PtFeBiO6 (P-31c) | r2SCAN+U | formation energy -1.08 eV/atom
IrLaC2 (Amm2) | r²SCAN | formation energy -0.39 eV/atom
AgBSe2 (C2/c) | WC (remark: doubtful: it includes the strain energy of another functional's geometry) | formation energy -0.02 eV/atom
Ru2LaSiAs (I4mm) | GGA-PBEsol | formation energy -0.88 eV/atom
GeNb6O16 (P-1) | r²SCAN | formation energy -2.75 eV/atom
PdScSi2 (Cmcm) | r²SCAN | formation energy -0.73 eV/atom
ordered Hf1.5Zr0.5SnC (P3m1) | MS-B86bl (remark: doubtful: it includes the strain energy of another functional's geometry) | formation energy -0.85 eV/atom
In2Ti6N (Fm-3m) | r²SCAN | formation energy -0.62 eV/atom
GaNiMn2 (P4/nmm) | r²SCAN | formation energy -0.28 eV/atom
In4Au3Ca2 (Pnma) | r²SCAN | formation energy -0.63 eV/atom
Ga2Pt4Ca3 (C2/m) | r²SCAN | formation energy -0.97 eV/atom
ZnNaKTe2 (I-4m2) | r²SCAN | formation energy -0.88 eV/atom
Mg3KRb2H9 (R-3m) | r²SCAN | formation energy -0.33 eV/atom
Al2Mo (Cmmm) | HSE | formation energy -0.20 eV/atom
ScNa2Cs3F9 (P-3m1) | r²SCAN | formation energy -3.16 eV/atom
InCu14Mn (Amm2) | r²SCAN | formation energy 0.04 eV/atom
LuLaO3 (R-3c) | r²SCAN | formation energy -3.79 eV/atom
K2CeUO6 (Fm-3m) | r²SCAN | formation energy -3.08 eV/atom
PtPdIrRh (R3m) | r²SCAN | formation energy 0.02 eV/atom
Lu2Ba3O6 (P42/ncm) | r²SCAN | formation energy -3.27 eV/atom
BiSeI (Pnma) | BEEF-vdW | formation energy -0.43 eV/atom; vs experiment: formation enthalpy = -27.2 kcal/mol (vapour pressure measurement)
SrCa3V4O12 (Pm) | r2SCAN+U | formation energy -2.94 eV/atom
Au2Sr6N (P21/c) | r²SCAN | formation energy -0.61 eV/atom
PtZnRh6 (Cmmm) | HSE | formation energy -0.15 eV/atom